Computed values

## palladium(100) (Fm-3m)/lithium niobate (11-20) (R3c) junction
r2SCAN+rVV10 results
minimum interfacial distance: 2.04 angstrom
potential step due to the interface dipole: 0.31 eV

## Tl₃Mn₂Br₃Cl₄ (Immm)
r2SCAN+U+rVV10 results
closest Mn–Cl contact distance: 2.45 angstrom
closest Mn–Br contact distance: 2.65 angstrom
closest Tl–Cl contact distance: 3.11 angstrom
closest Tl–Br contact distance: 3.36 angstrom

## Ba₂MgNbO₆ (Fm-3m)
r²SCAN results
EFG tensor eigenvalue Vzz for Ba: 0.00 ×10²¹ V/m²
EFG tensor eigenvalue Vzz for Mg: 0.00 ×10²¹ V/m²
EFG tensor eigenvalue Vzz for Nb: 0.00 ×10²¹ V/m²
EFG tensor eigenvalue Vzz for O: -2.06 ×10²¹ V/m²
EFG asymmetry (O): 0.00
O NQCC (absolute value): 1.27 MHz

## CuZnAs₂O₇ (P2₁/c)
r2SCAN+U results
formation energy relative to the convex hull: 12 meV/atom
crystallographic density Dx: 4.89 g/cm³

## Ca₂Ni₄InGe₃ (P-4m2)
r²SCAN results
cell volume per atom: 17 Å³/atom

## Cs₂Li₂CoO₄ (P-1)
r2SCAN+U results
shear modulus G: 20 GPa
Young's modulus: 52 GPa

## Sr₂Cu₆GaAl (R-3m)
r²SCAN results
number of electrons in occupied 3d states per Cu atom: 9.8
normalized first moment of the occupied Cu 3d projected density of states about EF: -3.15 eV
number of electrons in occupied 4s states per Ga atom: 1.4
normalized first moment of the occupied Ga 4s projected density of states about EF: -7.13 eV
number of electrons in occupied 4p states per Ga atom: 3.2
normalized first moment of the occupied Ga 4p projected density of states about EF: -2.82 eV

## C₅H₆NO₇V₃ (P2₁)
r2SCAN+rVV10 results
effective density of states at the valence band edge at room temperature: 1.1e+21 cm⁻³
energy separation to the next valence band of the same spin: 0.00 eV

## WNbSiN (Pmm2)
PET-MAD-S 1.6 (machine-learned potential) results
bulk modulus B: 239 GPa

## TbSCl (P4/nmm)
HSE results
maximum spin magnetic moment on a single atom: 5.989 Bohr magnetons

## Zn2MnO4 (P4322)
r2SCAN+U results
DOS effective mass md* of the conduction band: 8.9 m0
effective density of states in the conduction band at room temperature: 6.6e+20 cm⁻³
energy of the next same-spin conduction band above the lowest conduction band: 0.00 eV
effective hole mass: 2.3 m0
DOS effective mass m*_DOS (holes): 6.9 m0
effective density of states at the valence band edge at room temperature: 4.6e+20 cm⁻³

## Ba₂Sr₃Au₂ (C2/m)
r²SCAN results
logarithmic derivative of the magnetic moment with respect to volume: -0.57

## MnAl₃ (I4/mmm)
r²SCAN results
calculated band gap Eg: 0.0 eV
lab value: MnAl3 (phase not stated): band gap = 0 eV (metallic, no gap)

## Hf₂TiN₃ (I4/mmm)
r²SCAN results
product of resistivity and electron mean free path along the least favourable axis: 21.6 ×10⁻¹⁶ Ω m²

## Sc₂IrCu (P4/mmm)
r²SCAN results
DOS at EF with SOC: 0.48 per eV per atom
cohesive energy with SOC: 5.27 eV atom⁻¹

## Gd₂CuO₄ (gadolinium cuprate) (I4/mmm)
GGA-PBEsol results
mean density of states in a window of roughly ±0.2 eV centred on EF: 0.111 states/eV per atom
near-EF spin polarization: 11.40 %
maximum spin magnetic moment on a single atom: 6.772 Bohr magnetons

## MoSTe/tungsten sulfoselenide van der Waals heterostructure
r2SCAN+rVV10 with HSE06 band edges results
remark: this method failed a lab check: barrier for holes
valence band offset Ev(WSeS) − Ev(MoSTe): -1.084 eV

## Zn₂As₂O₇ (zinc pyroarsenate) (C2/c), V_As, 8f site at (0.1, 0.0, 0.31), most favorable growth conditions for the defect
r2SCAN with HSE06 band edges results
ΔEf(q = +3) with the Fermi energy at the VBM: 2.61 eV
ΔEf(q = +2) with the Fermi energy at the VBM: 3.14 eV
ΔEf(q = +1) with the Fermi energy at the VBM: 4.62 eV
ΔEf(q = 0) with the Fermi energy at the VBM: 6.57 eV
ΔEf(q = -1) with the Fermi energy at the VBM: 8.12 eV
ΔEf(q = -2) with the Fermi energy at the VBM: 11.11 eV

## Ag(001) on B-ended ScB2(11−21) (aluminium diboride structure)
r2SCAN+rVV10 results
interface separation energy: 2.29 J/m^2
work of adhesion Wad (at most 2γ_metal): 2.29 J/m^2
Young–Dupré contact angle: 40 deg
interfacial distance: 1.94 angstrom

## LaTe₂S, neutral V_Te in a sheet, supercell of 32 atoms
HSE results
mean density of states in a window of roughly ±0.4 eV centred on EF: 0.135 states/eV per atom

## K₃LiMn₂Br₉ (P-3m1)
r2SCAN+U+rVV10 results
net magnetization: 0.6 μB per atom

## Zr₂As (I4/mmm), uniaxial strain ε = -2% along [001]
r²SCAN results
cell volume per atom: 20 Å³/atom

## CaTi2O4-type magnesium chromite
SCAN results
spin moment of chromium: 2.31 Bohr magnetons
lab value: MgCr2O4 (phase not stated): ordered moment = 2.63 μB (for Cr, 4.2 K)

## Mn₁₆SiC₄ (C2/m)
r²SCAN results
Mn 3d PDOS at EF (states/eV/Mn atom): 0.43
Si 3p PDOS at EF (states/eV/Si atom): 0.15
C 2p PDOS at EF (states/eV/C atom): 0.073